Simulation summary

r2SCAN gives Ir5Co (space group Cmmm, #65) a magnitude of ms(Co) with SOC of 2.01 μB.

r2SCAN shifted to the HSE06 gap gives HfNpBa2O6 (space group C2/m, #12) a long-wavelength refractive index of 1.99, an electronic contribution to the dielectric constant of 3.96, a 589 nm refractive index of 2.02, a long-wavelength refractive-index anisotropy of 0.014, a birefringence at a wavelength of 589 nm of 0.015 and a V-number of 39.